{"compound": "BiIMgSe₂", "space_group": "#12", "method": "r²SCAN+rVV10", "nearest neighbours (Mg–Se) [Å]": 2.68, "nearest neighbours (Bi–Se) [Å]": 2.71, "nearest neighbours (Mg–I) [Å]": 2.87}
{"compound": "InAsF6", "space_group": "R-3", "method": "r2SCAN", "nearest neighbours (As–F) [Å]": 1.74, "nearest neighbours (In–F) [Å]": 2.96}
{"compound": "Bi₂EuMn", "space_group": "#139", "method": "r²SCAN+rVV10", "nearest neighbours (Mn–Bi) [Å]": 2.85, "nearest neighbours (Bi–Bi) [Å]": 3.20, "nearest neighbours (Eu–Bi) [Å]": 3.40}
{"compound": "IrO2", "space_group": "P42/mnm", "method": "r2SCAN", "nearest neighbours (Ir–O) [Å]": 1.96}
{"compound": "perovskite-type BPrRh₃", "method": "r2SCAN", "nearest neighbours (Rh–B) [Å]": 2.12, "nearest neighbours (Pr–Rh) [Å]": 3.00}
{"compound": "HfScZr₄", "space_group": "#71", "method": "r2SCAN", "nearest neighbours (Zr–Zr) [Å]": 2.88, "nearest neighbours (Sc–Hf) [Å]": 3.15}
{"compound": "As₂F₈Pd", "space_group": "#12", "method": "r²SCAN+rVV10", "nearest neighbours (As–F) [Å]": 1.73, "nearest neighbours (Pd–F) [Å]": 2.01}
{"compound": "Cs₂O₈P₂Pu", "space_group": "#164", "method": "r2SCAN", "nearest neighbours (P–O) [Å]": 1.51, "nearest neighbours (Pu–O) [Å]": 2.23, "nearest neighbours (Cs–O) [Å]": 2.95}